Crystal  Space group  Theory  Result
BaCO3  #15  r²SCAN  C-site Vzz 3.04 ×10²¹ V/m²; EFG asymmetry parameter η at the C site 0.04
Ga2ZnRh4Y  #123  r²SCAN  Y-site Vzz 1.46 ×10²¹ V/m²; EFG asymmetry parameter η at the Y site 0.00; Rh-site Vzz -2.74 ×10²¹ V/m²; EFG asymmetry parameter η at the Rh site 0.37; Zn-site Vzz 0.23 ×10²¹ V/m²; EFG asymmetry parameter η at the Zn site 0.00
Ir3PaK2O12  #5  r²SCAN  K-site Vzz -0.66 ×10²¹ V/m²; EFG asymmetry parameter η at the K site 0.50; modulus of the potassium nuclear quadrupole coupling e²Qq/h 0.961 MHz; highest-frequency K NQR line 0.500 MHz
In2Cu4MnMg  #123  r²SCAN  Mg-site Vzz -0.16 ×10²¹ V/m²; EFG asymmetry parameter η at the Mg site 0.00; modulus of the magnesium nuclear quadrupole coupling e²Qq/h 0.788 MHz; highest-frequency Mg NQR line 0.236 MHz; Mn-site Vzz 0.39 ×10²¹ V/m²; EFG asymmetry parameter η at the Mn site 0.00
Sr4RuNbO8  Cmmm  r²SCAN  Ru-site Vzz -17.5 ×10²¹ V/m²; EFG asymmetry parameter η at the Ru site 0.22; modulus of the ruthenium nuclear quadrupole coupling e²Qq/h 195 MHz; highest-frequency Ru NQR line 57.8 MHz; Nb-site Vzz 3.41 ×10²¹ V/m²; EFG asymmetry parameter η at the Nb site 0.19
Cu8Rh  #139  r²SCAN  Rh-site Vzz 0.92 ×10²¹ V/m²; EFG asymmetry parameter η at the Rh site 0.00
PN2H  #19  r²SCAN  P-site Vzz -3.61 ×10²¹ V/m²; EFG asymmetry parameter η at the P site 0.74; H-site Vzz 3.34 ×10²¹ V/m²; EFG asymmetry parameter η at the H site 0.20; modulus of the hydrogen nuclear quadrupole coupling e²Qq/h 0.231 MHz; highest-frequency H NQR line 0.185 MHz
GaInZnZr  #47  r²SCAN  Zr-site Vzz -1.64 ×10²¹ V/m²; EFG asymmetry parameter η at the Zr site 0.26; modulus of the zirconium nuclear quadrupole coupling e²Qq/h 6.97 MHz; highest-frequency Zr NQR line 2.06 MHz; Zn-site Vzz 4.85 ×10²¹ V/m²; EFG asymmetry parameter η at the Zn site 0.28
SnAgMg2  #123  r²SCAN  Mg-site Vzz 0.30 ×10²¹ V/m²; EFG asymmetry parameter η at the Mg site 0.00; modulus of the magnesium nuclear quadrupole coupling e²Qq/h 1.44 MHz; highest-frequency Mg NQR line 0.433 MHz; Ag-site Vzz 4.02 ×10²¹ V/m²; EFG asymmetry parameter η at the Ag site 0.00
AlAg2Sr  #166  r²SCAN  Sr-site Vzz -5.04 ×10²¹ V/m²; EFG asymmetry parameter η at the Sr site 0.00; modulus of the strontium nuclear quadrupole coupling e²Qq/h 37.2 MHz; highest-frequency Sr NQR line 6.20 MHz; Ag-site Vzz 12.0 ×10²¹ V/m²; EFG asymmetry parameter η at the Ag site 0.00
CoBiSe2  #166  r²SCAN  Bi-site Vzz 48.3 ×10²¹ V/m²; EFG asymmetry parameter η at the Bi site 0.00; modulus of the bismuth nuclear quadrupole coupling e²Qq/h 493 MHz; highest-frequency Bi NQR line 82.2 MHz; Co-site Vzz 3.64 ×10²¹ V/m²; EFG asymmetry parameter η at the Co site 0.00
PtSrPoO6  #149  r²SCAN  O-site Vzz -13.5 ×10²¹ V/m²; EFG asymmetry parameter η at the O site 0.57; modulus of the oxygen nuclear quadrupole coupling e²Qq/h 8.38 MHz; highest-frequency O NQR line 2.38 MHz